First-principles data

RbCaI3 (Pnma) | diffusion Monte Carlo on cohesion (with LDA's fixed nodes, against r2SCAN) | correction by diffusion Monte Carlo to the cohesive energy: 0.01 eV per atom
YF3 (Pm-3m, No. 221) | diffusion Monte Carlo on cohesion (with LDA's fixed nodes, against r2SCAN+rVV10) | correction by diffusion Monte Carlo to the cohesive energy: 0.07 eV per atom
AlPS4 (I222, No. 23) | diffusion Monte Carlo on cohesion (with LDA's fixed nodes, against r2SCAN+rVV10) | correction by diffusion Monte Carlo to the cohesive energy: -0.11 eV per atom
NaSb3O4I2 (Amm2, No. 38) | diffusion Monte Carlo on cohesion (with LDA's fixed nodes, against r2SCAN) | correction by diffusion Monte Carlo to the cohesive energy: -0.01 eV per atom